[r2SCAN meta-GGA] Y2C2Te [C2/c]: energy above hull = 29 meV/atom, cohesive energy = 6.07 eV/atom, states at Fermi level = 0.20 per eV per atom, unenhanced Sommerfeld coefficient = 2.40 mJ/(mol K²), density = 5.41 g/cm³, formation energy with spin-orbit coupling = -0.920 eV/atom
[r2SCAN meta-GGA] Al1 Ca2 Mg1 [Fm-3m, cubic]: energy above hull = 35 meV/atom, cohesive energy = 2.53 eV/atom, states at Fermi level = 0.48 per eV per atom, unenhanced Sommerfeld coefficient = 4.48 mJ/(mol K²), density = 1.96 g/cm³
[r2SCAN meta-GGA] Al3 La1 Sc2 [P4/mmm, tetragonal]: energy above hull = 46 meV/atom, cohesive energy = 4.22 eV/atom, states at Fermi level = 0.52 per eV per atom, unenhanced Sommerfeld coefficient = 7.32 mJ/(mol K²), density = 3.93 g/cm³
[r2SCAN meta-GGA] Ga1 Pd6 [R-3m, rhombohedral]: energy above hull = 69 meV/atom, cohesive energy = 4.15 eV/atom, states at Fermi level = 0.89 per eV per atom, unenhanced Sommerfeld coefficient = 14.70 mJ/(mol K²), density = 11.3 g/cm³